DFT results

CaLuTl$_2$ in P4/mmm, no. 123 / r2SCAN / cell volume V (Z = 1) 107.4 Å³ / volume per atom 26.86 Å³
Gd$_2$Si$_2$O$_7$ in C2/m, no. 12 / PBE / unit cell volume 302.9 Å³ / number of atoms in the cell 22 / volume per atom 13.77 Å³
SiGeO4 in C2221 / r2SCAN / unit cell volume 343.9 Å³ / number of formula units Z 4
SrAuCuSi$_2$ in F222, no. 22 / vdW-DF3-opt2 / conventional cell volume 370.2 Å³ / number of atoms in the cell 20
KLuAg8Sb4 in C2/m / PBE / cell volume V (28 atoms) 639.7 Å³ / volume per atom 22.85 Å³
Cd4S2SeTe in Cmmm / PBEsol / volume of the conventional unit cell 354.0 Å³ / number of formula units Z 2
Cs$_2$NaSbI$_6$ in P2$_1$/c, no. 14 / r2SCAN+rVV10 / volume of the unit cell 876.4 Å³ / number of formula units Z 2
CrHg$_8$P$_{15}$ in P3m1, no. 156 / r2SCAN / unit cell volume (24 atoms) 543.6 Å³ / volume per atom 22.65 Å³